PET-OMat-S (machine-learned potential) run on Ge4Si [C2/m] finished: volume of the conventional unit cell = 461.6 Å³, number of formula units Z = 4
PBEsol run on BaSr2PdO5 [Immm] finished: volume of the conventional unit cell = 269.8 Å³, number of formula units Z = 2
PBEsol run on TiMo3 [Immm] finished: volume of the conventional unit cell (8 atoms) = 122.1 Å³, volume per atom = 15.26 Å³
r²SCAN run on BaGe2 [P-3m1] finished: volume of the conventional unit cell = 83.71 Å³, number of atoms in the cell = 3
r²SCAN+SOC run on Pd6In3Ti2Ga [Cmmm] finished: volume of the conventional unit cell = 393.1 Å³, number of formula units Z = 2
EAM (force field) run on NiCuAl [Imma] finished: volume of the conventional unit cell (Z = 4) = 165.2 Å³
SevenNet-l3i5 (machine-learned potential) run on LaCu2Ag3 [P6/mmm] finished: volume of the conventional unit cell = 117.6 Å³, number of atoms in the cell = 6, volume per atom = 19.60 Å³
PET-MAD-S 1.6 (machine-learned potential) run on sodium oxide [Pn-3m] finished: volume of the conventional unit cell = 123.0 Å³, number of atoms in the cell = 6
r²SCAN run on Cs4Au2SbP [Amm2] finished: volume of the conventional unit cell (16 atoms) = 623.2 Å³
r²SCAN run on CaNi [P63/mmc] finished: volume of the conventional unit cell (4 atoms) = 86.68 Å³
PET-OMat-S (machine-learned potential) run on Ca4NPTe [Cmcm] finished: volume of the conventional unit cell = 685.4 Å³, number of atoms in the cell = 28, volume per atom = 24.48 Å³
r²SCAN+rVV10 run on ordered CsBr0.4Cl0.6 [C2/m] finished: volume of the conventional unit cell (20 atoms) = 876.2 Å³
r²SCAN run on Cu2TiSe2Te [Imm2] finished: volume of the conventional unit cell = 281.1 Å³, number of atoms in the cell = 12, volume per atom = 23.42 Å³
r²SCAN+SOC run on Sc2ZrGaC [P4/mmm] finished: volume of the conventional unit cell (5 atoms) = 89.23 Å³, volume per atom = 17.85 Å³
rev-vdW-DF2 run on Nb2Te [P4/nmm] finished: volume of the conventional unit cell (Z = 2) = 128.8 Å³, volume per atom = 21.47 Å³
PBEsol run on PtCuGaAl [F-43m] finished: volume of the conventional unit cell (Z = 4) = 220.3 Å³, volume per atom = 13.77 Å³
PET-MAD-S 1.6 (machine-learned potential) run on CdZnSeTe [R3m] finished: volume of the conventional unit cell (hexagonal axes) = 344.0 Å³, number of formula units Z = 3
HSEsol run on CuIn15Te8S16 [Cm] finished: volume of the conventional unit cell (Z = 2) = 2477 Å³, volume per atom = 30.96 Å³
r²SCAN run on Si4Ge3Sn [Cm] finished: volume of the conventional unit cell = 375.7 Å³, number of formula units Z = 2, volume per atom = 23.48 Å³
PBE run on rocksalt vanadium carbide [Fm-3m] finished: volume of the conventional unit cell (8 atoms) = 71.87 Å³, volume per atom = 8.984 Å³
PBEsol+U+D3(BJ)-ATM run on LuScCu2O2Se2 [P4mm] finished: volume of the conventional unit cell = 115.9 Å³, number of formula units Z = 1
r²SCAN+rVV10 run on AuSnTe3 [P-1] finished: volume of the conventional unit cell = 323.5 Å³, number of atoms in the cell = 10
HSE06+D3 run on PNO2F6 [Cmmm] (remark: doubtful: two programs disagree under rVV10) finished: volume of the conventional unit cell (20 atoms) = 243.2 Å³
GFN1-xTB (tight binding) run on Ti3SeS [Cmcm] finished: volume of the conventional unit cell = 350.0 Å³, number of formula units Z = 4